Simulation summary

Formula, Symmetry, Functional, Result
Ba14Er5NbO24, "R-3, No. 148", HSE, "cell volume (hexagonal axes, 132 atoms) 2379 Å³"
Nb2C, P-3m1, r²SCAN, cell volume 42.39 Å³; number of atoms in the cell 3
YCo2As2, I4/mmm, DFT-LDA, volume of the conventional unit cell 148.4 Å³; number of formula units Z 2
As3Ga6P2Sb, "Cm, No. 8", GFN1-xTB (tight binding), unit cell volume 610.5 Å³; number of formula units Z 2
O6Pb3W, "C2/m, No. 12", MACE-MPA-0 (machine-learned potential), unit-cell volume (20 atoms) 327.0 Å³
NO32Sn3Ti12, "C2, No. 5", r2SCANh, cell volume V 1021 Å³; number of atoms in the cell 96
FeRu3Sc4, "Im-3m, No. 229", GGA-PBEsol, volume of the unit cell (Z = 2) 251.8 Å³
Al2SSe, "P-6m2, No. 187", PET-MAD-S 1.6+D3(BJ) (machine-learned potential), unit-cell volume 186.4 Å³; number of formula units Z 2; volume per atom 23.29 Å³
Al2BGa2P5, "R3m, No. 160", r²SCAN, unit cell volume (hexagonal axes) 561.2 Å³; number of formula units Z 3
AsIn2N, "Pmn21, No. 31", GGA-PBE, volume of the unit cell (8 atoms) 173.8 Å³
LaO6SbZr, "P312, No. 149", r²SCAN, cell volume (Z = 1) 130.8 Å³
magnesium monoxide (MgO), -, GGA-PBE, unit-cell volume 76.96 Å³; number of atoms in the cell 8
Zr4AlInN2, P-6m2, PET-OMAD-S (machine-learned potential), cell volume V 132.4 Å³; number of formula units Z 1
NaCa3SnSb, Pmn21, r²SCAN, unit cell volume 368.3 Å³; number of formula units Z 2
In3Te2, "R-3m, No. 166", r2SCAN+rVV10, cell volume V (hexagonal axes) 3625 Å³; number of atoms in the cell 120
Mg2STe4Zn3, "R3m, No. 160", GGA-PBEsol, volume of the conventional unit cell (hexagonal axes) 844.1 Å³; number of formula units Z 3